First-principles data

At the optB88-vdW level, wurtz-stannite CdCu2SiS4 shows a volume of the unit cell of 313.1 Å³ and a number of formula units Z of 2.
At the optB88-vdW level, SnClI (Pnma, orthorhombic) shows a volume of the unit cell of 361.9 Å³ and a number of atoms in the cell of 12.